When LaBiSbO6 in P21/c is calculated with r2SCAN+rVV10, the unit-cell volume is 1003 Å³ and the number of atoms in the cell is 72.
We ran HSE06 on SrCuGe3 in Fmm2 and found that its cell volume is 403.1 Å³, its number of atoms in the cell is 20 and its volume per atom is 20.15 Å³.
We ran revPBE on L10 NiCu and found that its unit cell volume is 23.29 Å³, its number of atoms in the cell is 2 and its volume per atom is 11.65 Å³.
When Rb2HgCl2F2 in I4/mmm is calculated with optB86b-vdW, the unit cell volume is 348.0 Å³, the number of formula units Z is 2 and the volume per atom is 24.86 Å³.
When Cs7Au3Sn4 in P-43m is calculated with PBE, the cell volume V (14 atoms) is 775.9 Å³ and the volume per atom is 55.42 Å³.
When Ta8Ag in I4/mmm is calculated with PBEsol, the unit cell volume (Z = 2) is 316.4 Å³ and the volume per atom is 17.58 Å³.
We ran vdW-DF3-opt2 on Na7Co2O6 in C2/c and found that its unit cell volume is 847.8 Å³ and its number of formula units Z is 4.
We ran PBEsol on Ti2WC2 in P4/mbm (remark: doubtful) and found that its volume of the conventional unit cell (10 atoms) is 103.4 Å³ and its volume per atom is 10.34 Å³.